Computed values

Calculations on Tl2(OH)Br (space group #11) with r2SCAN+rVV10 yield an electron mass parallel to the b-axis of 0.22 m0, a conduction-band effective mass at 3° from the c axis of 0.34 m0 and an effective mass of electrons at an angle of 3° to the normal of the (100) plane of 0.47 m0.
With r2SCAN+rVV10, we obtain for RbLiTcBr6 (space group #163) an electron effective mass in the ab plane of 6.8 m0 and a conduction-band effective mass along c of 37 m0.
With DFT (r2SCAN), we obtain for YbBeF4 (space group #14) an effective mass of electrons at an angle of 11° to the crystallographic a axis of 0.52 m0, an electron mass parallel to the b-axis of 0.56 m0 and an electron effective mass in a direction tilted 11 degrees from the perpendicular to the ab plane of 0.57 m0.
With r2SCAN+U+rVV10, we obtain for RbCrI3 (space group #15) an electron mass parallel to the b-axis of 2.2 m0 and an effective mass of electrons at an angle of 2° to the crystallographic a axis of 3.3 m0.
Calculations on Bi4(Te2O10)(IO3)2Cl2 (space group Cc) with DFT (r2SCAN) yield an electron mass parallel to the b-axis of 1.6 m0, an effective mass of electrons at an angle of 5° to the crystallographic a axis of 2.5 m0 and an electron effective mass in a direction tilted 5 degrees from the perpendicular to the ab plane of 8.2 m0.
Calculations on HoFeTeO6 (space group P-31c) with r2SCAN+U yield an electron effective mass in the ab plane of 16 m0.
Calculations on RbAuBr6 (space group #2) with r2SCAN+rVV10 yield a me* (20° from [01−1]) of 0.75 m0, a me* (10° from [1−1−1]) of 0.78 m0 and a me* (28° from [111]) of 15 m0.
With DFT (r2SCAN), we obtain for K3Tl(SeO4)2 (space group P-3m1) an electron effective mass in the ab plane of 0.49 m0 and a conduction-band effective mass along c of 0.91 m0.
With DFT (r2SCAN), we obtain for LaScO2Te (space group #63) an electron mass parallel to the b-axis of 1.8 m0, a conduction-band effective mass along c of 2.9 m0 and an a-axis electron effective mass of 3.5 m0.
Calculations on HgCdS2 (space group Pna21) with r2SCAN+rVV10 yield a conduction-band effective mass along c of 0.096 m0, an electron mass parallel to the b-axis of 0.10 m0 and an a-axis electron effective mass of 0.10 m0.
Calculations on La3CmO7 (space group #63) with DFT (r2SCAN) yield an a-axis electron effective mass of 3.5 m0, an electron mass parallel to the b-axis of 4.9 m0 and a conduction-band effective mass along c of 5.8 m0.
Calculations on Li2Ca2P6O18·8H2O (space group #2) with DFT (r2SCAN) yield a me* (12° from [011]) of 0.53 m0, a me* (20° from [1−11]) of 0.55 m0 and a me* (13° from [11−1]) of 0.58 m0.
With DFT (r2SCAN), we obtain for Li2MnGeSe4 (space group #31) an a-axis electron effective mass of 0.63 m0, a conduction-band effective mass along c of 0.99 m0 and an electron mass parallel to the b-axis of 5.2 m0.
With r2SCAN+U, we obtain for Sr2NiMoO6 (space group #14) an electron mass parallel to the b-axis of 3.0 m0, an effective mass of electrons at an angle of 5° to the normal of the (100) plane of 3.1 m0 and a conduction-band effective mass at 5° from the c axis of 3.3 m0.
Calculations on K5BaH7 (space group #63) with DFT (r2SCAN) yield an electron mass parallel to the b-axis of 0.45 m0, an a-axis electron effective mass of 0.68 m0 and a conduction-band effective mass along c of 2.5 m0.
Calculations on CsRuSe2 (space group #15) with r2SCAN+rVV10 yield an electron mass parallel to the b-axis of 2.6 m0, an effective mass of electrons at an angle of 12° to the crystallographic a axis of 3.3 m0 and an electron effective mass in a direction tilted 12 degrees from the perpendicular to the ab plane of 4.2 m0.